amorphous ZnSnO (atomic ratio Zn:Sn:O = 20:20:60), Ti substituting for Sn (TiSn) | HSE06 hybrid DFT (remark: this method missed its lab check; a learned potential made the glass) | 1σ site-to-site variation in the vertical trap level above EV, charge state change +1 to 0 0.16 eV
amorphous Hf2Si2O5N2, Si on O's site | HSE06 hybrid DFT (remark: this method missed its lab check in oxides; a learned potential made the glass; often inside a band) | 1σ site-to-site variation in the vertical trap level above EV, charge state change -1 to -2 0.25 eV
amorphous ScO (atomic ratio Sc:O = 40:60), Ag interstitial defect (Ag_i) | HSE06 hybrid DFT (remark: this method missed its lab check; a learned potential made the glass; only 3 of 6 sites gave a value) | 1σ site-to-site variation in the vertical trap level above EV, charge state change +1 to 0 0.10 eV
amorphous SiNO (atomic ratio Si:N:O = 36.4:18.2:45.5), Ti substituting for Si (TiSi) | HSE06 hybrid DFT (remark: this method missed its lab check in oxides; a learned potential made the glass; HSE06 spreads holes too much in silica) | 1σ site-to-site variation in the vertical trap level above EV, charge state change 0 to -1 0.56 eV | 1σ site-to-site variation in the vertical trap level above EV, charge state change -1 to 0 0.73 eV | 1σ site-to-site variation in the vertical trap level above EV, charge state change -2 to -1 1.13 eV
amorphous ZrSiO (atomic ratio Zr:Si:O = 16.7:16.7:66.7), O interstitial (O_i) | HSE06 hybrid DFT (remark: this method missed its lab check; a learned potential made the glass) | 1σ site-to-site variation in the vertical trap level above EV, charge state change +1 to 0 0.39 eV | 1σ site-to-site variation in the vertical trap level above EV, charge state change -1 to -2 0.50 eV
amorphous SiNO (atomic ratio Si:N:O = 40:40:20), Sn substituting for Si (SnSi) | HSE06 hybrid DFT (remark: this method missed its lab check in oxides; a learned potential made the glass; often inside a band) | 1σ site-to-site variation in the vertical trap level above EV, charge state change 0 to -1 0.45 eV | 1σ site-to-site variation in the vertical trap level above EV, charge state change -1 to -2 0.29 eV
amorphous Si3N4, Ba on Si's site | HSE06 hybrid DFT (remark: this method missed its lab check in oxides; a learned potential made the glass) | 1σ site-to-site variation in the vertical trap level above EV, charge state change -1 to -2 0.94 eV
amorphous WO (atomic ratio W:O = 25:75), P substituting for W (PW) | HSE06 hybrid DFT (remark: this method missed its lab check; a learned potential made the glass; only 2 of 6 sites gave a value) | 1σ site-to-site variation in the vertical trap level above EV, charge state change -1 to 0 0.11 eV
amorphous InGaZnO (atomic ratio In:Ga:Zn:O = 14.3:14.3:14.3:57.1), Re substituting for Ga (ReGa) | HSE06 hybrid DFT (remark: this method missed its lab check; a learned potential made the glass) | 1σ site-to-site variation in the vertical trap level above EV, charge state change +2 to +3 0.46 eV | 1σ site-to-site variation in the vertical trap level above EV, charge state change +1 to +2 0.43 eV | 1σ site-to-site variation in the vertical trap level above EV, charge state change 0 to +1 0.26 eV
amorphous ZrO (atomic ratio Zr:O = 33.3:66.7), Te substituting for Zr (TeZr) | HSE06 hybrid DFT (remark: this method missed its lab check; a learned potential made the glass) | 1σ site-to-site variation in the vertical trap level above EV, charge state change +2 to +1 0.23 eV | 1σ site-to-site variation in the vertical trap level above EV, charge state change +1 to +2 0.25 eV | 1σ site-to-site variation in the vertical trap level above EV, charge state change +1 to 0 0.21 eV | 1σ site-to-site variation in the vertical trap level above EV, charge state change 0 to +1 0.20 eV | 1σ site-to-site variation in the vertical trap level above EV, charge state change -1 to 0 0.31 eV
amorphous GaO (atomic ratio Ga:O = 40:60), S substituting for Ga (SGa) | HSE06 hybrid DFT (remark: this method missed its lab check; a learned potential made the glass; only 2 of 6 sites gave a value) | 1σ site-to-site variation in the vertical trap level above EV, charge state change +1 to +2 0.34 eV
amorphous LaSiO (atomic ratio La:Si:O = 18.2:18.2:63.6), holes trapped by the film itself | HSE06 hybrid DFT (remark: this method missed its lab check; a learned potential made the glass) | 1σ site-to-site variation in the vertical trap level above EV, charge state change +1 to 0 0.30 eV